BiReO4(OH)2 (P1) by DFT-r2SCAN → electron effective mass for density of states calculations 2.3 m0, conduction-band effective DOS at 300 K 9e+19 cm^-3, energy separation to the next conduction band 0.29 eV, hole mass 1.8 m0, hole DOS effective mass 3.4 m0, hole effective density of states (Nv) at 300 K 1.6e+20 cm^-3
NbFeKSe₃ (P2₁/m, No. 11) by DFT-r2SCAN → electron effective mass for density of states calculations 1.7 m0, conduction-band effective DOS at 300 K 5.7e+19 cm^-3, energy of the next same-spin conduction band above the lowest conduction band 0.09 eV, hole mass 1.0 m0, hole DOS effective mass 2.2 m0, hole effective density of states (Nv) at 300 K 8.1e+19 cm^-3
Ba3SnS4 (Pm-3m) by r2SCAN+rVV10 → electron effective mass for density of states calculations 0.91 m0, conduction-band effective DOS at 300 K 2.2e+19 cm^-3, energy separation to the next conduction band 0.00 eV, hole mass 0.16 m0, hole DOS effective mass 0.14 m0, hole effective density of states (Nv) at 300 K 1.3e+18 cm^-3
GaH₂Br₅ (P1, No. 1) by r2SCAN+rVV10 → electron effective mass for density of states calculations 0.78 m0, conduction-band effective DOS at 300 K 1.7e+19 cm^-3, energy separation to the next conduction band 1.73 eV, hole mass 3.7 m0, hole DOS effective mass 4.9 m0, hole effective density of states (Nv) at 300 K 2.7e+20 cm^-3
huntite-type holmium aluminum borate by DFT-r2SCAN → electron effective mass for density of states calculations 5.2 m0, conduction-band effective DOS at 300 K 3e+20 cm^-3, energy separation to the next conduction band 0.48 eV
LiCsCl₂ (C2/c, No. 15) by r2SCAN+rVV10 → electron effective mass for density of states calculations 0.44 m0, conduction-band effective DOS at 300 K 7.3e+18 cm^-3, energy separation to the next conduction band 0.63 eV, hole mass 5.6 m0, hole DOS effective mass 9.3 m0, hole effective density of states (Nv) at 300 K 7.2e+20 cm^-3
HfCs₄S₄ (I4̄2m, No. 121) by r2SCAN+rVV10 → electron effective mass for density of states calculations 0.92 m0, conduction-band effective DOS at 300 K 2.2e+19 cm^-3, energy separation to the next conduction band 0.40 eV, hole mass 3.1 m0, hole DOS effective mass 5.4 m0, hole effective density of states (Nv) at 300 K 3.2e+20 cm^-3
Ti₂AlO₄ (I4̄, No. 82) by r2SCAN+U → electron effective mass for density of states calculations 3.0 m0, conduction-band effective DOS at 300 K 1.3e+20 cm^-3, energy of the next same-spin conduction band above the lowest conduction band 0.09 eV, hole mass 11 m0, hole DOS effective mass 16 m0, hole effective density of states (Nv) at 300 K 1.7e+21 cm^-3
HfCe₃Li₃S₈ (R3̄m, No. 166) by DFT-r2SCAN → electron effective mass for density of states calculations 0.75 m0, conduction-band effective DOS at 300 K 1.6e+19 cm^-3, energy of the next same-spin conduction band above the lowest conduction band 0.25 eV, hole DOS effective mass 25 m0, hole effective density of states (Nv) at 300 K 3.2e+21 cm^-3, energy separation to the next valence band of the same spin 0.02 eV
Sc₂SrS₄ (Cmcm, No. 63) by DFT-r2SCAN → electron effective mass for density of states calculations 0.69 m0, conduction-band effective DOS at 300 K 1.4e+19 cm^-3, energy separation to the next conduction band 0.12 eV, hole mass 1.1 m0, hole DOS effective mass 1.3 m0, hole effective density of states (Nv) at 300 K 3.7e+19 cm^-3
BaRhB₂O₆ (R3̄, No. 148) by DFT-r2SCAN → electron effective mass for density of states calculations 2.9 m0, conduction-band effective DOS at 300 K 1.2e+20 cm^-3, energy of the next same-spin conduction band above the lowest conduction band 1.92 eV, hole mass 3.4 m0, hole DOS effective mass 5.3 m0, hole effective density of states (Nv) at 300 K 3.1e+20 cm^-3
Ti₃WP₆O₂₄ (R3, No. 146) by DFT-r2SCAN → electron effective mass for density of states calculations 10 m0, conduction-band effective DOS at 300 K 8.1e+20 cm^-3, energy separation to the next conduction band 0.00 eV, hole mass 16 m0, hole DOS effective mass 18 m0, hole effective density of states (Nv) at 300 K 2e+21 cm^-3
PuPaBa₂O₆ (P2₁/c, No. 14) by DFT-r2SCAN → electron effective mass for density of states calculations 15 m0, conduction-band effective DOS at 300 K 1.5e+21 cm^-3, energy of the next same-spin conduction band above the lowest conduction band 0.00 eV, energy distance to the bottom of the conduction band of opposite spin 0.03 eV, hole DOS effective mass 26 m0, hole effective density of states (Nv) at 300 K 3.3e+21 cm^-3
LiMnScCl6 (P-31c) by r2SCAN+U → electron effective mass for density of states calculations 6.6 m0, conduction-band effective DOS at 300 K 4.2e+20 cm^-3, energy of the next same-spin conduction band above the lowest conduction band 0.01 eV, hole mass 6.7 m0, hole DOS effective mass 9.9 m0, hole effective density of states (Nv) at 300 K 7.8e+20 cm^-3
Mo₂Hg₂TeO₉ (P2₁/c, No. 14) by DFT-r2SCAN → electron effective mass for density of states calculations 12 m0, conduction-band effective DOS at 300 K 1.1e+21 cm^-3, energy separation to the next conduction band 0.00 eV, hole mass 1.5 m0, hole DOS effective mass 1.6 m0, hole effective density of states (Nv) at 300 K 4.9e+19 cm^-3
C₈H₈CdN₆S₂ (P2₁/c, No. 14) by r2SCAN+rVV10 → electron effective mass for density of states calculations 2.8 m0, conduction-band effective DOS at 300 K 1.2e+20 cm^-3, energy separation to the next conduction band 0.00 eV, hole mass 3.7 m0, hole DOS effective mass 7.3 m0, hole effective density of states (Nv) at 300 K 5e+20 cm^-3
PuYSrO₆ (P3̄1c, No. 163) by DFT-r2SCAN → electron effective mass for density of states calculations 12 m0, conduction-band effective DOS at 300 K 1.1e+21 cm^-3, energy of the next same-spin conduction band above the lowest conduction band 0.00 eV, energy distance to the bottom of the conduction band of opposite spin 0.14 eV, hole mass 5.0 m0, hole DOS effective mass 3.5 m0
PtTl₂BrCl₅ (I4mm, No. 107) by r2SCAN+rVV10 → electron effective mass for density of states calculations 0.65 m0, conduction-band effective DOS at 300 K 1.3e+19 cm^-3, energy separation to the next conduction band 1.02 eV, hole mass 1.7 m0, hole DOS effective mass 14 m0, hole effective density of states (Nv) at 300 K 1.3e+21 cm^-3
C₁₆H₁₀Br₂O₃ (P1̄, No. 2) by r2SCAN+rVV10 → electron effective mass for density of states calculations 7.7 m0, conduction-band effective DOS at 300 K 5.4e+20 cm^-3, energy separation to the next conduction band 0.05 eV, hole mass 17 m0, hole DOS effective mass 11 m0, hole effective density of states (Nv) at 300 K 9.1e+20 cm^-3
LiAgSn2Br6 (R3) by r2SCAN+rVV10 → electron effective mass for density of states calculations 4.7 m0, conduction-band effective DOS at 300 K 2.6e+20 cm^-3, energy separation to the next conduction band 0.08 eV, hole mass 2.1 m0, hole DOS effective mass 2.6 m0, hole effective density of states (Nv) at 300 K 1e+20 cm^-3
PbSrBa₂Se₄ (P2/m, No. 10) by r2SCAN+rVV10 → electron effective mass for density of states calculations 0.74 m0, conduction-band effective DOS at 300 K 1.6e+19 cm^-3, energy separation to the next conduction band 0.02 eV, hole mass 0.95 m0, hole DOS effective mass 1.2 m0, hole effective density of states (Nv) at 300 K 3.4e+19 cm^-3
BH₃Se (Pmc2₁, No. 26) by r2SCAN+rVV10 → electron effective mass for density of states calculations 1.4 m0, conduction-band effective DOS at 300 K 4.2e+19 cm^-3, energy separation to the next conduction band 0.00 eV, hole mass 1.9 m0, hole DOS effective mass 7.6 m0, hole effective density of states (Nv) at 300 K 5.3e+20 cm^-3
Li₇P₃S₁₁ (P1̄, No. 2) by DFT-r2SCAN → electron effective mass for density of states calculations 1.8 m0, conduction-band effective DOS at 300 K 6.2e+19 cm^-3, energy separation to the next conduction band 0.02 eV, hole mass 6.5 m0, hole DOS effective mass 9.0 m0, hole effective density of states (Nv) at 300 K 6.8e+20 cm^-3
Y₂CaTe₄ (P2/m, No. 10) by r2SCAN+rVV10 → electron effective mass for density of states calculations 0.57 m0, conduction-band effective DOS at 300 K 1.1e+19 cm^-3, energy separation to the next conduction band 1.21 eV, hole mass 0.55 m0, hole DOS effective mass 0.72 m0, hole effective density of states (Nv) at 300 K 1.5e+19 cm^-3